TiRuTe (space group No. 216), element: Te; PBEsol, harmonic; PBEsol first phonon gap edge ratio (upper/lower, 1 if gapless): 1; zero-point vibrational energy calculated with PBEsol: 35.5 meV/atom; S_vib (298 K, PBEsol): 89.4 J/(mol K); harmonic lattice specific heat at 298 K computed with the PBEsol functional: 69.3 J/(mol K); phonon band centre of the Te sublattice (DFT-PBEsol): 158 cm-1; DFT-PBEsol per-axis ⟨u²⟩^(1/2) of Te at T = 298 K: 0.065 angstrom
ZrGe (space group Cmcm), element: Ge; PBEsol, harmonic; PBEsol first phonon gap edge ratio (upper/lower, 1 if gapless): 1; zero-point vibrational energy calculated with PBEsol: 33.5 meV/atom; S_vib (298 K, PBEsol): 61.2 J/(mol K); phonon band centre of the Ge sublattice (DFT-PBEsol): 186 cm-1; PBEsol ⟨F⟩ of Ge: 161 N/m; DFT-PBEsol per-axis ⟨u²⟩^(1/2) of Ge at T = 0 K: 0.0377 angstrom
Zr3AsSe3 (space group No. 176); PBEsol, harmonic; PBEsol first phonon gap edge ratio (upper/lower, 1 if gapless): 1; zero-point vibrational energy calculated with PBEsol: 30.5 meV/atom; S_vib (298 K, PBEsol): 233.8 J/(mol K)
Be2NH (space group No. 166); PBEsol, harmonic; PBEsol first phonon gap edge ratio (upper/lower, 1 if gapless): 2.07; zero-point vibrational energy calculated with PBEsol: 134.3 meV/atom; S_vib (298 K, PBEsol): 27.2 J/(mol K); harmonic lattice specific heat at 298 K computed with the PBEsol functional: 48.8 J/(mol K)
KCu4Se4 (space group No. 65), element: Cu; PBEsol, harmonic; PBEsol first phonon gap edge ratio (upper/lower, 1 if gapless): 1.09; zero-point vibrational energy calculated with PBEsol: 24.7 meV/atom; S_vib (298 K, PBEsol): 360.0 J/(mol K); harmonic lattice specific heat at 298 K computed with the PBEsol functional: 216.0 J/(mol K); phonon band centre of the Cu sublattice (DFT-PBEsol): 143 cm-1; DFT-PBEsol per-axis ⟨u²⟩^(1/2) of Cu at T = 298 K: 0.146 angstrom
rock-salt TiN; PBEsol, harmonic; PBEsol first phonon gap edge ratio (upper/lower, 1 if gapless): 1.69; zero-point vibrational energy calculated with PBEsol: 74.4 meV/atom; S_vib (298 K, PBEsol): 29.6 J/(mol K); vs expt.: standard entropy 7.24 cal/(mol K) (S(298.15 K) - S(0 K))
MgAu2Sn3 (space group No. 224); PBEsol, harmonic; PBEsol first phonon gap edge ratio (upper/lower, 1 if gapless): 1.2; zero-point vibrational energy calculated with PBEsol: 20.8 meV/atom; S_vib (298 K, PBEsol): 262.2 J/(mol K); harmonic lattice specific heat at 298 K computed with the PBEsol functional: 145.2 J/(mol K)
B2 PdAl; PBEsol, harmonic; PBEsol first phonon gap edge ratio (upper/lower, 1 if gapless): 1.44; zero-point vibrational energy calculated with PBEsol: 33.8 meV/atom; S_vib (298 K, PBEsol): 65.8 J/(mol K)
Rb2P2S6 (space group No. 71), element: Rb; PBEsol, harmonic; PBEsol first phonon gap edge ratio (upper/lower, 1 if gapless): 1.11; zero-point vibrational energy calculated with PBEsol: 41.2 meV/atom; S_vib (298 K, PBEsol): 357 J/(mol K); harmonic lattice specific heat at 298 K computed with the PBEsol functional: 218 J/(mol K); phonon band centre of the Rb sublattice (DFT-PBEsol): 60 cm-1
TiMoB4 (space group No. 71); PBEsol, harmonic; PBEsol first phonon gap edge ratio (upper/lower, 1 if gapless): 1.31; zero-point vibrational energy calculated with PBEsol: 95.0 meV/atom; S_vib (298 K, PBEsol): 70.2 J/(mol K)
CaAl2Ge2 (space group No. 164), element: Ge; PBEsol, harmonic; PBEsol first phonon gap edge ratio (upper/lower, 1 if gapless): 1.14; zero-point vibrational energy calculated with PBEsol: 36.5 meV/atom; S_vib (298 K, PBEsol): 149.5 J/(mol K); phonon band centre of the Ge sublattice (DFT-PBEsol): 157 cm-1; PBEsol ⟨F⟩ of Ge: 129 N/m; DFT-PBEsol per-axis ⟨u²⟩^(1/2) of Ge at T = 0 K: 0.0428 angstrom
Sc4Sn3 (space group No. 220); PBEsol, harmonic; PBEsol first phonon gap edge ratio (upper/lower, 1 if gapless): 1.4; zero-point vibrational energy calculated with PBEsol: 28.6 meV/atom; S_vib (298 K, PBEsol): 246.4 J/(mol K)
CsLa2CuTeSe3 (space group No. 63), element: Cu; PBEsol, harmonic; PBEsol first phonon gap edge ratio (upper/lower, 1 if gapless): 1; zero-point vibrational energy calculated with PBEsol: 20.1 meV/atom; S_vib (298 K, PBEsol): 353.6 J/(mol K); phonon band centre of the Cu sublattice (DFT-PBEsol): 103 cm-1; PBEsol ⟨F⟩ of Cu: 46 N/m; DFT-PBEsol per-axis ⟨u²⟩^(1/2) of Cu at T = 0 K: 0.0549 angstrom
Lu2ThO4F2 (space group No. 164), element: Th; PBEsol, harmonic; PBEsol first phonon gap edge ratio (upper/lower, 1 if gapless): 1; zero-point vibrational energy calculated with PBEsol: 53.6 meV/atom; S_vib (298 K, PBEsol): 211.5 J/(mol K); phonon band centre of the Th sublattice (DFT-PBEsol): 144 cm-1; PBEsol ⟨F⟩ of Th: 357 N/m; DFT-PBEsol per-axis ⟨u²⟩^(1/2) of Th at T = 0 K: 0.025 angstrom
YFe4Pt2 (space group No. 136); PBEsol, harmonic; PBEsol first phonon gap edge ratio (upper/lower, 1 if gapless): 1; zero-point vibrational energy calculated with PBEsol: 29.0 meV/atom; S_vib (298 K, PBEsol): 252.7 J/(mol K)
Fe4NiAl8 (space group No. 139); PBEsol, harmonic; PBEsol first phonon gap edge ratio (upper/lower, 1 if gapless): 1; zero-point vibrational energy calculated with PBEsol: 52.3 meV/atom; S_vib (298 K, PBEsol): 273 J/(mol K)
Cs2HgPdBr6 (space group No. 139), element: Cs; PBEsol, harmonic; PBEsol first phonon gap edge ratio (upper/lower, 1 if gapless): 1.13; zero-point vibrational energy calculated with PBEsol: 15.4 meV/atom; S_vib (298 K, PBEsol): 546 J/(mol K); harmonic lattice specific heat at 298 K computed with the PBEsol functional: 244 J/(mol K); phonon band centre of the Cs sublattice (DFT-PBEsol): 38 cm-1; DFT-PBEsol per-axis ⟨u²⟩^(1/2) of Cs at T = 298 K: 0.216 angstrom